Calculated properties

At the r2SCAN level, the 119Sn Mössbauer resonance in SnZnAu4La2 in P-3m1 shows a Sn isomer shift δ (vs. CaSnO3 or SnO2) of 1.88 mm/s, a Mössbauer quadrupole splitting of tin of 0.64 mm/s, an electric field gradient (EFG) V_zz at tin nuclei of -7.73 ×10²¹ V/m² and an asymmetry parameter η of the Sn EFG tensor of 0.00.